Computed values

Task: estimate the DFT (LDA) result for STe3VW (P3m1, trigonal) (spin polarization neglected) (remark: doubtful: it includes the strain energy of another functional's geometry).
Answer: relative energy vs. FM start -27.62 meV per V atom

Q: What does DFT-r2SCAN give for AgScW2O8 (C2/c)?
A: The me* at 10° from [101] is 1.8 mₑ, the me*[010] is 2.1 mₑ and the me* at 26° from [10−1] is 3.7 mₑ.

Task: estimate the r²SCAN+U result for CuMgMn3O8 (Cm, monoclinic).
Answer: copper 3d occupation number per atom 9.2, normalized first moment of the occupied Cu 3d projected density of states about the VBM -3.71 eV, manganese 3d occupation number per atom 4.8, normalized first moment of the occupied Mn 3d projected density of states about the VBM -4.92 eV, oxygen 2p occupation number per atom 5.0 and normalized first moment of the occupied O 2p projected density of states about the VBM -3.93 eV

Q: What does r²SCAN+rVV10 with HSE06 band edges give for the TaS2/ML SnS2 junction (remark: this method failed a lab check: a barrier's change between two contacts, against spectra)?
A: The n-type Schottky barrier height is 1.09 eV and the p-type Schottky barrier height is 1.37 eV.

Q: What does r²SCAN + spin-orbit coupling give for tetragonal Aurivillius-phase BaBi4O15Ti4?
A: The magnitude of the valence-band spin splitting is 0.00 meV, the valence-band spin-splitting strength αv is 0.00 eV Å, the conduction band spin-splitting energy is 0.00 meV and the spin-splitting strength α in the conduction band is 0.00 eV Å.

Q: What does DFT-r2SCAN give for Dy3SnC (Pm-3m)?
A: The dysprosium 5d occupation number per atom is 2.0, the tin 5s occupation number per atom is 1.3, the occupied Sn 5s band center relative to the Fermi level is -7.84 eV, the tin 5p occupation number per atom is 3.1, the occupied Sn 5p band center relative to the Fermi level is -2.53 eV and the carbon 2p occupation number per atom is 3.3.

Task: estimate the r²SCAN+rVV10 result for Mg2BeCl6 (C2/c).
Answer: energy above the convex hull 94 meV atom⁻¹, cohesion energy 3.67 eV per atom and density 2.04 g cm⁻³

Task: estimate the HSE06 + spin-orbit coupling result for Ba3BN3 (P4/mmm).
Answer: Seebeck coefficient S (undoped, DOS scattering, 900 K) -685 uV/K

Q: What does r²SCAN+rVV10 shifted to the HSE06 gap give for BaBr6Th (Pmma, orthorhombic)?
A: The threshold energy for direct absorption of 1 per micrometer is 4.23 eV, the theoretical excess of the optical onset over the energy gap is 0.23 eV, the threshold energy for direct absorption of 10 per micrometer is 4.36 eV, the linear absorption coefficient (direct transitions, 589 nm) is 0.00 per μm and the maximum theoretical PV efficiency for a 0.5-micrometer-thick absorber (direct absorption only) is 0.0 %.

Task: estimate the DFT-r2SCAN result for AgAlTi2 (P4/mmm, tetragonal).
Answer: imaginary part of the interband dielectric function at 0.5 eV 50, imaginary part of the interband dielectric function at 0.75 eV 35, imaginary part of the interband dielectric function at 1 eV 31, imaginary part of the interband dielectric function at 1.25 eV 30, imaginary part of the interband dielectric function at 1.5 eV 22 and imaginary part of the interband dielectric function at 2 eV 19

Task: estimate the r²SCAN+D3(BJ) result for a neutral Br-on-Au antisite in AuBr3Cs4 (Cmmm, orthorhombic) (32 atoms/cell).
Answer: theoretical largest energy gap near the Fermi level 3.905 eV and theoretical electronic gap between occupied and empty levels 3.905 eV

Task: estimate the r²SCAN+D3(BJ) result for C4H6AuF6N2P (Pa-3, cubic) (remark: doubtful).
Answer: effective mass of electrons 1.90 mₑ

Q: What does r²SCAN + spin-orbit coupling give for K2GaNpO6 (Fm-3m)?
A: The SOC-corrected r2SCAN band gap is 0.81 eV.

Task: estimate the r²SCAN+rVV10 result for F6MgRh (C2/m, monoclinic).
Answer: energy above the convex hull 47 meV atom⁻¹, cohesion energy 4.11 eV per atom and density 4.17 g cm⁻³

Q: What does DFT-r2SCAN give for Ca2PdGe (Amm2)?
A: The average net Bader charge per Ca atom is 1.36 e, the average net Bader charge per Pd atom is -1.43 e and the average net Bader charge per Ge atom is -1.29 e.

Task: estimate the r²SCAN + spin-orbit coupling result for mobile holes (h⁺) in Li4N2Sr (I41/amd, tetragonal) (remark: The undoped crystal's own electrons and holes change the coefficient by 10 μV/K or more up to 10¹⁸ per cm³ at 900 K, and the second set's often at heavier doping and lower temperature too. Those values hang on the gap, and on giving electrons and holes the same relaxation time. r2SCAN usually makes a gap too narrow. HSE06 gives these bands a gap of 1.83 eV).
Answer: S at carrier concentration 1e+18 cm⁻³ and T = 600 K 779 uV/K, S at carrier concentration 1e+19 cm⁻³ and T = 600 K 580 uV/K, S at carrier concentration 1e+20 cm⁻³ and T = 600 K 383 uV/K and S at carrier concentration 1e+21 cm⁻³ and T = 600 K 192 uV/K

Q: What does r²SCAN shifted to the HSE06 gap give for CsMnO8Ru2 (P-1, triclinic)?
A: The theoretical excess of the optical onset over the energy gap is 0.13 eV, the threshold energy for direct absorption of 10 per micrometer is 2.05 eV and the maximum theoretical PV efficiency for a 0.5-micrometer-thick absorber (direct absorption only) is 22.3 %.

Task: estimate the DFT-r2SCAN result for AsTeZr2 (P63/mmc, hexagonal).
Answer: real part of the dielectric constant at a wavelength of 633 nm 2.3 and Im(ε) at 633 nm 14

Q: What does r²SCAN+U give for Cs3Mn2O4 (P21/c)?
A: The closest Mn–O contact distance is 1.88 Å and the closest Cs–O contact distance is 2.88 Å.

Task: estimate the DFT-PBEsol result for Co4Al3Ni3 (P3m1).
Answer: N(E) within ~0.2 eV of EF 1.017 states/eV per atom, electron spin polarization in an energy window around EF -46.75 % and maximum local spin moment 1.768 Bohr magnetons

Q: What does HSE06 + spin-orbit coupling give for the AlGaAs (Al fraction 0.4375)/Al0.5625Ga0.4375As0.6875P0.3125 heterojunction (substrate: GaAs(001))?
A: The Ec(Al0.5625Ga0.4375As0.6875P0.3125) - Ec(Al0.4375Ga0.5625As) is -0.202 eV, the Ev(Al0.4375Ga0.5625As) - Ev(Al0.5625Ga0.4375As0.6875P0.3125) is 0.177 eV, the theoretical band gap Eg of Al0.4375Ga0.5625As is 1.916 eV and the theoretical band gap Eg of Al0.5625Ga0.4375As0.6875P0.3125 is 1.890 eV.

Task: estimate the DFT-r2SCAN result for HfMo4Ta (Cmmm, orthorhombic).
Answer: average volume per atom 17 Å³/atom

Task: estimate the BEEF-vdW result for AgGeYb (P-62m, hexagonal).
Answer: bulk modulus 59 GPa

Task: estimate the DFT-r2SCAN result for Hf3TiO8 (P-1).
Answer: √⟨u²⟩ per Cartesian component for Hf at 298 K 0.054 Å, √⟨u²⟩ per Cartesian component for Ti at 298 K 0.065 Å and √⟨u²⟩ per Cartesian component for O at 298 K 0.073 Å

Q: What does r²SCAN+rVV10 with HSE06 band edges give for O vacancy in BiO(NO3) (Pcca) (site 4d at 0.25 0 0.01) (remark: further charges may be stable)?
A: The ZPL (h⁺ capture at q = 0) is 2.52 eV, the relaxation energy for hole capture in charge state 0 is 0.82 eV, the mean phonon energy of the q → q + 1 hole-capture transition with q = 0 is 43 meV, the lower bound on the HR factor for hole capture at charge 0 is 19.1, the classical nonradiative hole-trapping barrier (defect charge 0 before capture) is 0.89 eV and the photoluminescence peak energy for radiative recombination of a valence-band hole with the defect in charge state 0 is 1.71 eV.

Q: What does DFT-r2SCAN give for AsBaY (I4/mmm, tetragonal)?
A: The theoretical Eg is 0.0 eV.

Task: estimate the r²SCAN + spin-orbit coupling result for mobile holes (h⁺) in O3ScY (Pnma, orthorhombic).
Answer: S at carrier concentration 1e+18 cm⁻³ and T = 300 K 575 uV/K, S at carrier concentration 1e+19 cm⁻³ and T = 300 K 378 uV/K, S at carrier concentration 1e+20 cm⁻³ and T = 300 K 194 uV/K and S at carrier concentration 1e+21 cm⁻³ and T = 300 K 82 uV/K

Q: What does DFT-PBEsol give for CaFeO6Sc2 (R-3, rhombohedral)?
A: The N(E) within ~0.2 eV of EF is 0.572 states/eV per atom, the electron spin polarization in an energy window around EF is -100 % and the maximum local spin moment is 1.709 Bohr magnetons.

Task: estimate the DFT-PBEsol result for Mn4STe3 (R3m) (remark: not the ground state).
Answer: average volume per atom 27 Å³/atom

Task: estimate the HSE06+D3 result for Cl (I4/m, tetragonal) (remark: doubtful: two programs disagree under rev-vdW-DF2).
Answer: theoretical minimum direct band gap 4.350 eV

Task: estimate the HISS result for CdFe2PSi (I4mm, tetragonal).
Answer: N(E) within ~0.2 eV of EF 0.504 states/eV per atom

Task: estimate the r²SCAN+rVV10 result for C17H13BF2N2O (P-1, triclinic).
Answer: electric field gradient Vzz at B 0.128 ×10²¹ V/m², electric field gradient asymmetry η at the boron nucleus 0.64, B NQCC (absolute value) 0.126 MHz, highest nuclear quadrupole resonance frequency of boron 0.067 MHz, electric field gradient Vzz at O 13.6 ×10²¹ V/m² and electric field gradient asymmetry η at the oxygen nucleus 0.18